Simulation summary

r2SCAN+rVV10 predicts that Cs₂Zn₃S₄ [Ibam, no. 72] has an electric field gradient V_zz at Cs of -3.76 ×10²¹ V/m², an EFG asymmetry parameter η at the Cs site of 0.84, a modulus of the cesium nuclear quadrupole coupling e²Qq/h of 0.312 MHz, a highest nuclear quadrupole resonance frequency of cesium of 0.062 MHz, an electric field gradient V_zz at S of 3.83 ×10²¹ V/m² and an EFG asymmetry parameter η at the S site of 0.69.